We ran r2SCAN + spin-orbit coupling on Sr3Bi2 (R-3) (remark: The undoped crystal's own electrons and holes change the coefficient by 10 μV/K or more up to 10¹⁸ per cm³ at 300 K, up to 10¹⁹ at 600 K and up to 10¹⁹ at 900 K, and the second set's often at heavier doping and lower temperature too. Those values hang on the gap, and on giving electrons and holes the same relaxation time. r2SCAN usually makes a gap too narrow. HSE06 gives these bands a gap of 0.25 eV) and found that its conductivity-to-relaxation-time ratio (undoped, a direction, 300 K) is 0.030 ×10¹⁸ per Ω m s, its conductivity-to-relaxation-time ratio (undoped, a direction, 600 K) is 0.41 ×10¹⁸ per Ω m s, its conductivity-to-relaxation-time ratio (undoped, a direction, 900 K) is 1.2 ×10¹⁸ per Ω m s, its intrinsic electrical conductivity in the c direction divided by the relaxation time at 300 K is 0.099 ×10¹⁸ per Ω m s, its intrinsic electrical conductivity in the c direction divided by the relaxation time at 600 K is 1.1 ×10¹⁸ per Ω m s and its intrinsic electrical conductivity in the c direction divided by the relaxation time at 900 K is 3.1 ×10¹⁸ per Ω m s.
When Ba2Cu2ZrS5 (C2/m) is calculated with r2SCAN + spin-orbit coupling (remark: The undoped crystal's own electrons and holes change the coefficient by 10 μV/K or more up to 10¹⁹ per cm³ at 600 K and up to 10²⁰ at 900 K, and the second set's often at heavier doping and lower temperature too. Those values, of which some even have their sign reversed, hang on the gap, and on giving electrons and holes the same relaxation time. r2SCAN usually makes a gap too narrow. HSE06 gives these bands a gap of 0.95 eV), the intrinsic conductivity per unit relaxation time (σ/τ) at T = 300 K is 0.0027 ×10¹⁸ per Ω m s, the intrinsic conductivity per unit relaxation time (σ/τ) at T = 600 K is 0.19 ×10¹⁸ per Ω m s and the intrinsic conductivity per unit relaxation time (σ/τ) at T = 900 K is 1.0 ×10¹⁸ per Ω m s.
When tetragonal MgCdSi2P4 (I-4) is calculated with r2SCAN + spin-orbit coupling, the conductivity-to-relaxation-time ratio (undoped, a direction, 900 K) is 0.00019 ×10¹⁸ per Ω m s and the intrinsic electrical conductivity in the c direction divided by the relaxation time at 900 K is 0.00015 ×10¹⁸ per Ω m s.
When CdS (R3m) is calculated with r2SCAN + spin-orbit coupling, the conductivity-to-relaxation-time ratio (undoped, a direction, 900 K) is 0.00032 ×10¹⁸ per Ω m s and the intrinsic electrical conductivity in the c direction divided by the relaxation time at 900 K is 0.00032 ×10¹⁸ per Ω m s.
When rhombohedral Ir2Se3 (R-3c) is calculated with r2SCAN + spin-orbit coupling (remark: The undoped crystal's own electrons and holes change the coefficient by 10 μV/K or more up to 10¹⁸ per cm³ at 600 K and up to 10¹⁹ at 900 K, and the second set's often at heavier doping and lower temperature too. Those values hang on the gap, and on giving electrons and holes the same relaxation time. r2SCAN usually makes a gap too narrow. HSE06 gives these bands a gap of 1.07 eV), the intrinsic conductivity per unit relaxation time (σ/τ) at T = 300 K is 6.6e-05 ×10¹⁸ per Ω m s, the intrinsic conductivity per unit relaxation time (σ/τ) at T = 600 K is 0.037 ×10¹⁸ per Ω m s and the intrinsic conductivity per unit relaxation time (σ/τ) at T = 900 K is 0.45 ×10¹⁸ per Ω m s.
We ran r2SCAN + spin-orbit coupling on pyrite PtP2 and found that its intrinsic conductivity per unit relaxation time (σ/τ) at T = 600 K is 5.4e-05 ×10¹⁸ per Ω m s and its intrinsic conductivity per unit relaxation time (σ/τ) at T = 900 K is 0.0085 ×10¹⁸ per Ω m s.
When bulk Janus 3R-MoSeS is calculated with r2SCAN + spin-orbit coupling (remark: The undoped crystal's own electrons and holes change the coefficient by 10 μV/K or more up to 10¹⁸ per cm³ at 900 K, and the second set's often at heavier doping and lower temperature too. Those values hang on the gap, and on giving electrons and holes the same relaxation time. r2SCAN usually makes a gap too narrow. HSE06 gives these bands a gap of 1.33 eV), the conductivity-to-relaxation-time ratio (undoped, a direction, 600 K) is 0.0011 ×10¹⁸ per Ω m s, the conductivity-to-relaxation-time ratio (undoped, a direction, 900 K) is 0.043 ×10¹⁸ per Ω m s, the intrinsic electrical conductivity in the c direction divided by the relaxation time at 600 K is 0.00087 ×10¹⁸ per Ω m s and the intrinsic electrical conductivity in the c direction divided by the relaxation time at 900 K is 0.033 ×10¹⁸ per Ω m s.
We ran r2SCAN + spin-orbit coupling on SrCaZnSbAs (Cmc21) (remark: The undoped crystal's own electrons and holes change the coefficient by 10 μV/K or more up to 10¹⁸ per cm³ at 900 K, and the second set's often at heavier doping and lower temperature too. Those values hang on the gap, and on giving electrons and holes the same relaxation time. r2SCAN usually makes a gap too narrow. HSE06 gives these bands a gap of 0.83 eV) and found that its intrinsic conductivity per unit relaxation time (σ/τ) at T = 300 K is 5.1e-06 ×10¹⁸ per Ω m s, its intrinsic conductivity per unit relaxation time (σ/τ) at T = 600 K is 0.0065 ×10¹⁸ per Ω m s and its intrinsic conductivity per unit relaxation time (σ/τ) at T = 900 K is 0.094 ×10¹⁸ per Ω m s.
When CrB-type VB (Cmcm) is calculated with r2SCAN + spin-orbit coupling (remark: The undoped crystal's own electrons and holes change the coefficient by 10 μV/K or more up to 10²¹ per cm³ at 300 K, up to 10²¹ at 600 K and up to 10²¹ at 900 K, and the second set's often at heavier doping and lower temperature too. Those values, of which some even have their sign reversed, hang on the overlap, and on giving electrons and holes the same relaxation time. r2SCAN can close a real gap. HSE06 gives these bands no gap), the intrinsic electrical conductivity in the c direction divided by the relaxation time at 300 K is 380 ×10¹⁸ per Ω m s, the intrinsic electrical conductivity in the c direction divided by the relaxation time at 600 K is 370 ×10¹⁸ per Ω m s and the intrinsic electrical conductivity in the c direction divided by the relaxation time at 900 K is 360 ×10¹⁸ per Ω m s.
When monoclinic SnTaO3 (C2) is calculated with HSE06 + spin-orbit coupling, the σ/τ (undoped, best-conducting axis, 300 K) is 1.2 ×10¹⁸ per Ω m s, the σ/τ (undoped, best-conducting axis, 600 K) is 5.0 ×10¹⁸ per Ω m s, the σ/τ (undoped, best-conducting axis, 900 K) is 9.9 ×10¹⁸ per Ω m s, the second-highest principal conductivity over scattering time at 300 K without doping is 0.83 ×10¹⁸ per Ω m s, the second-highest principal conductivity over scattering time at 600 K without doping is 3.5 ×10¹⁸ per Ω m s and the second-highest principal conductivity over scattering time at 900 K without doping is 7.3 ×10¹⁸ per Ω m s.
We ran r2SCAN + spin-orbit coupling on orthorhombic AgAlTeS (I212121) and found that its conductivity-to-relaxation-time ratio (undoped, a direction, 900 K) is 0.00061 ×10¹⁸ per Ω m s, its undoped electrical conductivity over relaxation time along the b axis at 900 K is 0.00060 ×10¹⁸ per Ω m s and its intrinsic electrical conductivity in the c direction divided by the relaxation time at 900 K is 0.00069 ×10¹⁸ per Ω m s.
We ran HSE06 + spin-orbit coupling on Ca3SbAs (Pmmn) and found that its intrinsic conductivity per unit relaxation time (σ/τ) at T = 600 K is 3.9e-05 ×10¹⁸ per Ω m s and its intrinsic conductivity per unit relaxation time (σ/τ) at T = 900 K is 0.0038 ×10¹⁸ per Ω m s.
We ran r2SCAN + spin-orbit coupling on orthorhombic MgHg2Se3 (Imm2) (remark: The undoped crystal's own electrons and holes change the coefficient by 10 μV/K or more up to 10¹⁸ per cm³ at 600 K and up to 10¹⁹ at 900 K, and the second set's often at heavier doping and lower temperature too. Those values, of which some even have their sign reversed, hang on the gap, and on giving electrons and holes the same relaxation time. r2SCAN usually makes a gap too narrow. HSE06 gives these bands a gap of 0.88 eV) and found that its intrinsic conductivity per unit relaxation time (σ/τ) at T = 300 K is 0.00017 ×10¹⁸ per Ω m s, its intrinsic conductivity per unit relaxation time (σ/τ) at T = 600 K is 0.043 ×10¹⁸ per Ω m s and its intrinsic conductivity per unit relaxation time (σ/τ) at T = 900 K is 0.34 ×10¹⁸ per Ω m s.
We ran HSE06 + spin-orbit coupling on Cu2InGaTe4 (I-42m) and found that its intrinsic conductivity per unit relaxation time (σ/τ) at T = 300 K is 8.6e-06 ×10¹⁸ per Ω m s, its intrinsic conductivity per unit relaxation time (σ/τ) at T = 600 K is 0.011 ×10¹⁸ per Ω m s and its intrinsic conductivity per unit relaxation time (σ/τ) at T = 900 K is 0.15 ×10¹⁸ per Ω m s.
When tetragonal BaBi4O6Br2 (I4/mmm) is calculated with r2SCAN + spin-orbit coupling (remark: The undoped crystal's own electrons and holes change the coefficient by 10 μV/K or more up to 10²¹ per cm³ at 300 K, up to 10²¹ at 600 K and up to 10²¹ at 900 K, and the second set's often at heavier doping and lower temperature too. Those values, of which some even have their sign reversed, hang on the overlap, and on giving electrons and holes the same relaxation time. r2SCAN can close a real gap), the conductivity-to-relaxation-time ratio (undoped, a direction, 300 K) is 34 ×10¹⁸ per Ω m s, the conductivity-to-relaxation-time ratio (undoped, a direction, 600 K) is 36 ×10¹⁸ per Ω m s, the conductivity-to-relaxation-time ratio (undoped, a direction, 900 K) is 39 ×10¹⁸ per Ω m s, the intrinsic electrical conductivity in the c direction divided by the relaxation time at 300 K is 0.28 ×10¹⁸ per Ω m s, the intrinsic electrical conductivity in the c direction divided by the relaxation time at 600 K is 0.26 ×10¹⁸ per Ω m s and the intrinsic electrical conductivity in the c direction divided by the relaxation time at 900 K is 0.22 ×10¹⁸ per Ω m s.
We ran HSE06 + spin-orbit coupling on orthorhombic Bi2SeS2 (Immm) and found that its conductivity-to-relaxation-time ratio (undoped, a direction, 300 K) is 0.00035 ×10¹⁸ per Ω m s, its conductivity-to-relaxation-time ratio (undoped, a direction, 600 K) is 0.072 ×10¹⁸ per Ω m s, its conductivity-to-relaxation-time ratio (undoped, a direction, 900 K) is 0.66 ×10¹⁸ per Ω m s, its undoped electrical conductivity over relaxation time along the b axis at 300 K is 0.0017 ×10¹⁸ per Ω m s, its undoped electrical conductivity over relaxation time along the b axis at 600 K is 0.23 ×10¹⁸ per Ω m s and its undoped electrical conductivity over relaxation time along the b axis at 900 K is 1.6 ×10¹⁸ per Ω m s.
We ran r2SCAN + spin-orbit coupling on Zr2Ni2InBi (I-42d) (remark: The undoped crystal's own electrons and holes change the coefficient by 10 μV/K or more up to 10¹⁹ per cm³ at 600 K and up to 10²⁰ at 900 K, and the second set's often at heavier doping and lower temperature too. Those values, of which some even have their sign reversed, hang on the gap, and on giving electrons and holes the same relaxation time. HSE06 gives these bands a gap of 0.50 eV) and found that its intrinsic conductivity per unit relaxation time (σ/τ) at T = 300 K is 0.00019 ×10¹⁸ per Ω m s, its intrinsic conductivity per unit relaxation time (σ/τ) at T = 600 K is 0.092 ×10¹⁸ per Ω m s and its intrinsic conductivity per unit relaxation time (σ/τ) at T = 900 K is 0.91 ×10¹⁸ per Ω m s.
We ran HSE06 + spin-orbit coupling on half-Heusler ScPdBi and found that its intrinsic conductivity per unit relaxation time (σ/τ) at T = 300 K is 0.044 ×10¹⁸ per Ω m s, its intrinsic conductivity per unit relaxation time (σ/τ) at T = 600 K is 1.1 ×10¹⁸ per Ω m s and its intrinsic conductivity per unit relaxation time (σ/τ) at T = 900 K is 3.9 ×10¹⁸ per Ω m s.
When rhombohedral K4BeP2 (R-3m) is calculated with r2SCAN + spin-orbit coupling, the conductivity-to-relaxation-time ratio (undoped, a direction, 900 K) is 0.00087 ×10¹⁸ per Ω m s and the intrinsic electrical conductivity in the c direction divided by the relaxation time at 900 K is 0.00079 ×10¹⁸ per Ω m s.
We ran r2SCAN + spin-orbit coupling on monoclinic Ca2Ag3AsO6 (C2/m) and found that its intrinsic conductivity per unit relaxation time (σ/τ) at T = 900 K is 0.0017 ×10¹⁸ per Ω m s.
We ran HSE06 + spin-orbit coupling on wurtz-stannite Cu2CdSiSe4 and found that its conductivity-to-relaxation-time ratio (undoped, a direction, 900 K) is 0.00038 ×10¹⁸ per Ω m s, its undoped electrical conductivity over relaxation time along the b axis at 900 K is 0.00029 ×10¹⁸ per Ω m s and its intrinsic electrical conductivity in the c direction divided by the relaxation time at 900 K is 0.00033 ×10¹⁸ per Ω m s.
When Janus SnSeS (P3m1) is calculated with HSE06 + spin-orbit coupling, the intrinsic conductivity per unit relaxation time (σ/τ) at T = 900 K is 0.0018 ×10¹⁸ per Ω m s.
When Cu2HgGeTe2S2 (Fmm2) is calculated with r2SCAN + spin-orbit coupling (remark: The undoped crystal's own electrons and holes change the coefficient by 10 μV/K or more up to 10²⁰ per cm³ at 300 K, up to 10²⁰ at 600 K and up to 10²¹ at 900 K, and the second set's often at heavier doping and lower temperature too. Those values, of which some even have their sign reversed, hang on the overlap, and on giving electrons and holes the same relaxation time. r2SCAN can close a real gap. HSE06 gives these bands a gap of 0.40 eV), the conductivity-to-relaxation-time ratio (undoped, a direction, 300 K) is 2.7 ×10¹⁸ per Ω m s, the conductivity-to-relaxation-time ratio (undoped, a direction, 600 K) is 5.7 ×10¹⁸ per Ω m s, the conductivity-to-relaxation-time ratio (undoped, a direction, 900 K) is 10 ×10¹⁸ per Ω m s, the undoped electrical conductivity over relaxation time along the b axis at 300 K is 3.1 ×10¹⁸ per Ω m s, the undoped electrical conductivity over relaxation time along the b axis at 600 K is 5.2 ×10¹⁸ per Ω m s and the undoped electrical conductivity over relaxation time along the b axis at 900 K is 8.1 ×10¹⁸ per Ω m s.
We ran r2SCAN + spin-orbit coupling on In2Se2S (C2/m) and found that its σ/τ (undoped, best-conducting axis, 900 K) is 0.00072 ×10¹⁸ per Ω m s, its second-highest principal conductivity over scattering time at 900 K without doping is 0.00049 ×10¹⁸ per Ω m s and its smallest eigenvalue of the σ/τ tensor at zero doping and 900 K is 0.00037 ×10¹⁸ per Ω m s.